First-principles data

CdAg2GeS3Te [Pm, no. 6] | HSE06 | formation energy: -0.4 eV per atom
Ag2Se3 [Immm, no. 71] | r2SCAN | formation energy: 0.1 eV per atom
lanthanum calcium oxyborate (Ca4LaO(BO3)3) [Cm, no. 8] | r²SCAN+rVV10 | formation energy: -3.3 eV per atom
NiRh3 [I4/mmm] | r2SCAN | formation energy: 0.0 eV per atom
Co7Fe2Y3 [R-3m, no. 166] | r2SCAN | formation energy: -0.1 eV per atom
Zn4Pt2LaCa [Amm2, no. 38] | r2SCAN | formation energy: -0.7 eV per atom
BaMg5In7 [Imm2] | r2SCAN | formation energy: -0.2 eV per atom
ZnLi3Ni8Ge4 [I4/mmm, no. 139] | PBEsol | formation energy: -0.2 eV per atom
chalcopyrite-ordered GaAs0.5Sb0.5 | PBEsol | formation energy: -0.2 eV per atom
Zn5TaTi6 [Immm, no. 71] | r2SCAN | formation energy: -0.2 eV per atom
CuSnP2O8 [P21/m, no. 11] | r2SCAN | formation energy: -2.0 eV per atom
PtSnS4 [P-3m1, no. 164] | rev-vdW-DF2 | formation energy: -0.5 eV per atom
AlCu2BS4 [I-4, no. 82] | r²SCAN+rVV10 | formation energy: -0.7 eV per atom
ordered HfSe1.5S0.5 [P-3m1, no. 164] | rVV10 | formation energy: -1.4 eV per atom
Zn2Au3Mg2 [Cmmm, no. 65] | r2SCAN | formation energy: -0.4 eV per atom
Ir3Mn [P63/mmc, no. 194] | PBEsol (remark: not the ground state) | formation energy: -0.1 eV per atom
Ir7Ag3S12 [P-31m, no. 162], NSP calculation | HSE06 | formation energy: -0.4 eV per atom
IrTiO4 [Cmmm, no. 65] | r2SCAN | formation energy: -2.1 eV per atom
Cu2LiSbS4 [I-4, no. 82] | HSE06+D3 | formation energy: -0.5 eV per atom
ZrTi4C4 [I4/m, no. 87] | N12 | formation energy: -0.8 eV per atom
TiB3 [R-3m, no. 166] | RPA@r²SCAN | formation energy: -0.5 eV per atom
PtGe4As2 [Pnma, no. 62], NSP calculation | r2SCAN | formation energy: 0.0 eV per atom
Hf2SiGe [Pmn21] | AM05 | formation energy: -0.8 eV per atom
FeMg3O4 [P21/m, no. 11] | r²SCAN+U | formation energy: -2.6 eV per atom
C14H13ClHgN4O3 [Cc, no. 9] | r²SCAN+rVV10 | formation energy: -0.1 eV per atom
ordered PbSe0.75Te0.25 [R3m, no. 160] | r2SCAN | formation energy: -0.4 eV per atom
RuIr2MnV2 [I4mm, no. 107] | HSE06 (remark: doubtful) | formation energy: -0.5 eV per atom
LaPdCuZn [R3m] | MS2 (remark: doubtful: it includes the strain energy of another functional's geometry) | formation energy: -0.5 eV per atom
Ir5RuMoW [Pmm2, no. 25] | PET-OMAD-S (machine-learned potential) | formation energy: -0.3 eV per atom
In2ZnPt2 [P-3m1, no. 164] | r2SCAN | formation energy: -0.6 eV per atom
NiBaTeO6 [P312, no. 149] | r2SCAN | formation energy: -1.6 eV per atom
LaSe2O6 [P21/c, no. 14] | r2SCAN | formation energy: -1.6 eV per atom